Task: estimate the r2SCAN meta-GGA result for Ti2AlO (P63/mmc).
Answer: ρ_calc 4.50 g/cm³, ΔE vs. competing phases 64 meV atom⁻¹, cohesion energy 5.55 eV per atom and total DOS at the Fermi energy 0.60 per eV per atom

Q: What does r2SCAN meta-GGA give for tetragonal gadolinium nickel borocarbide (No. 139)?
A: The ρ_calc is 7.84 g/cm³, the ΔE vs. competing phases is -29 meV atom⁻¹, the cohesion energy is 6.08 eV per atom and the total DOS at the Fermi energy is 0.41 per eV per atom.

Q: What does r2SCAN meta-GGA give for tetragonal Co2UB2 (No. 139)?
A: The ρ_calc is 10.89 g/cm³, the ΔE vs. competing phases is 32 meV atom⁻¹, the cohesion energy is 5.83 eV per atom and the total DOS at the Fermi energy is 0.34 per eV per atom.

Q: What does r2SCAN+U+rVV10 give for thorite (thorium silicate)?
A: The ρ_calc is 6.70 g/cm³.
Measurements on it find a density of 6.668 g/cm³ (thorite, X-ray).

Task: estimate the r2SCAN+rVV10 result for rhombohedral ordered Hf1.5Zr1.5N4 (No. 146).
Answer: ρ_calc 10.08 g/cm³, ΔE vs. competing phases 54 meV atom⁻¹ and cohesion energy 7.31 eV per atom

Task: estimate the DFT (PBEsol) result for cubic W3V (No. 225).
Answer: ρ_calc 16.66 g/cm³, average nearest-neighbour interatomic distance 2.692 Å, unit-cell edge length a 6.216 Å, mean separation ⟨d⟩ between vanadium and its 8 closest neighbors 2.692 Å and mean separation ⟨d⟩ between tungsten and its 8 closest neighbors 2.692 Å

Q: What does r2SCAN meta-GGA give for rocksaline MoMgN2?
A: The ρ_calc is 6.34 g/cm³ and the ΔE vs. competing phases is -211 meV atom⁻¹.

Task: estimate the r2SCAN+rVV10 result for orthorhombic LuLaSe3 (No. 62) (without spin polarization).
Answer: ρ_calc 6.76 g/cm³ and cohesion energy 5.62 eV per atom

Q: What does r2SCAN+rVV10 give for trigonal MnMg2PBr3 (No. 164)?
A: The ρ_calc is 3.79 g/cm³, the ΔE vs. competing phases is 20 meV atom⁻¹ and the cohesion energy is 3.47 eV per atom.

Q: What does r2SCAN+rVV10 give for tetragonal Mn2Mg2P2O (No. 139)?
A: The ρ_calc is 3.66 g/cm³, the ΔE vs. competing phases is 136 meV atom⁻¹ and the cohesion energy is 4.13 eV per atom.

Q: What does DFT (PBE) give for orthorhombic CaHfB2O6 (No. 31)?
A: The ρ_calc is 5.15 g/cm³, the ΔE vs. competing phases is 165 meV atom⁻¹ and the cohesion energy is 6.74 eV per atom.

Q: What does r2SCAN meta-GGA give for tetragonal HfCoGeTe2 (No. 129)?
A: The ρ_calc is 7.82 g/cm³, the ΔE vs. competing phases is 184 meV atom⁻¹, the cohesion energy is 4.36 eV per atom and the total DOS at the Fermi energy is 0.39 per eV per atom.

Task: estimate the r2SCAN meta-GGA result for rhombohedral Rb14S (No. 148).
Answer: ρ_calc 1.57 g/cm³ and cohesion energy 1.11 eV per atom

Q: What does r2SCAN+rVV10 give for cubic rubidium borohydride (No. 216)?
A: The ρ_calc is 2.06 g/cm³ and the cohesion energy is 3.20 eV per atom.
In experiments on RbBH4 (cubic, Fm-3m), the density is 1.92 g/cm³.

Q: What does r2SCAN+rVV10 give for cubic SnTiPt2 (No. 225)?
A: The ρ_calc is 13.86 g/cm³, the ΔE vs. competing phases is 214 meV atom⁻¹, the cohesion energy is 5.82 eV per atom and the total DOS at the Fermi energy is 0.64 per eV per atom.

Q: What does r2SCAN meta-GGA give for orthorhombic CoMgSi (No. 74)?
A: The ρ_calc is 4.64 g/cm³, the ΔE vs. competing phases is 69 meV atom⁻¹, the cohesion energy is 3.95 eV per atom and the total DOS at the Fermi energy is 0.38 per eV per atom.

Q: What does r2SCAN meta-GGA give for tetragonal W2Ca2Si2C (No. 139)?
A: The ρ_calc is 6.57 g/cm³, the ΔE vs. competing phases is 119 meV atom⁻¹, the cohesion energy is 5.57 eV per atom and the total DOS at the Fermi energy is 0.34 per eV per atom.

Task: estimate the r2SCAN meta-GGA result for LaRhIn5 (P4/mmm).
Answer: ρ_calc 8.01 g/cm³, cohesion energy 3.63 eV per atom and total DOS at the Fermi energy 0.33 per eV per atom

Q: What does r2SCAN+rVV10 give for orthorhombic Ta3BN (No. 62) (without spin polarization)?
A: The ρ_calc is 15.17 g/cm³, the cohesion energy is 8.20 eV per atom and the total DOS at the Fermi energy is 0.355 per eV per atom.

Q: What does DFT (PBE) give for LiIrB (Fddd)?
A: The ρ_calc is 9.44 g/cm³, the cohesion energy is 5.52 eV per atom and the total DOS at the Fermi energy is 0.09 per eV per atom.

Q: What does r2SCAN+rVV10 give for Na2Ca3Sb4 (P21)?
A: The ρ_calc is 4.07 g/cm³, the ΔE vs. competing phases is 6 meV atom⁻¹ and the cohesion energy is 3.14 eV per atom.

Q: What does r2SCAN meta-GGA give for cubic calcium nitride fluoride (No. 227)?
A: The ρ_calc is 3.07 g/cm³, the ΔE vs. competing phases is -68 meV atom⁻¹ and the cohesion energy is 4.72 eV per atom.

Task: estimate the r2SCAN meta-GGA result for orthorhombic Hg4Sc3Si (No. 71).
Answer: ρ_calc 9.16 g/cm³, ΔE vs. competing phases 148 meV atom⁻¹, cohesion energy 2.66 eV per atom and total DOS at the Fermi energy 0.48 per eV per atom

Q: What does r2SCAN meta-GGA give for hexagonal HfNi2Sb (No. 194)?
A: The ρ_calc is 11.15 g/cm³, the cohesion energy is 5.09 eV per atom and the total DOS at the Fermi energy is 0.66 per eV per atom.

Q: What does r2SCAN meta-GGA give for Pr3Sm2Au4 (P63/mcm)?
A: The ρ_calc is 10.22 g/cm³, the ΔE vs. competing phases is 100 meV atom⁻¹ and the total DOS at the Fermi energy is 0.90 per eV per atom.

Task: estimate the r2SCAN+rVV10 result for orthorhombic tin dichloride difluoride (No. 64).
Answer: ρ_calc 3.37 g/cm³ and cohesion energy 3.54 eV per atom

Q: What does r2SCAN+rVV10 give for rhombohedral Sn3Bi2I6 (No. 166)?
A: The ρ_calc is 5.80 g/cm³, the ΔE vs. competing phases is 20 meV atom⁻¹ and the cohesion energy is 2.61 eV per atom.

Q: What does r2SCAN meta-GGA give for K2ReI6 (P21/c)?
A: The ρ_calc is 4.66 g/cm³, the ΔE vs. competing phases is -6 meV atom⁻¹ and the cohesion energy is 2.68 eV per atom.

Q: What does r2SCAN+D4 give for triclinic NbCuBr4Cl2 (No. 1)?
A: The ρ_calc is 4.11 g/cm³.

Task: estimate the r2SCAN+rVV10 result for monoclinic sodium antimony disulfide (No. 5).
Answer: ρ_calc 3.70 g/cm³, ΔE vs. competing phases 7 meV atom⁻¹ and cohesion energy 3.33 eV per atom
Measurements on NaSbS2 (β, NaCl type, high-temperature modification, Fm-3m) find a density of 3.54 g/cm³ (directly measured, not X-ray density).

Q: What does r2SCAN+rVV10 give for trigonal PdHgCl6 (No. 163)?
A: The ρ_calc is 4.78 g/cm³, the ΔE vs. competing phases is 7 meV atom⁻¹ and the cohesion energy is 2.27 eV per atom.

Task: estimate the DFT (PBE) result for tetragonal VLa2KO5 (No. 140).
Answer: ρ_calc 5.29 g/cm³, ΔE vs. competing phases 149 meV atom⁻¹ and cohesion energy 6.07 eV per atom